Calculated properties

Crystal  Symmetry  Method  Seebeck coefficient with 10¹⁹ electrons per cm³ at 600 K by AMSET [μV/K]  Rate at which polar phonons scatter electrons in the pure crystal at 600 K [per ps]  Share of polar phonons in the pure crystal's scattering of electrons at 600 K [%]  Conductivity with 10¹⁹ electrons per cm³ at 600 K by AMSET [S/cm]
tetragonal magnesium germanium arsenide (MgGeAs₂)  I4̄2d  AMSET without the carriers' screening of phonons (r2SCAN's bands fitted to HSE06's, with spin-orbit coupling)  -179  18.2  90  394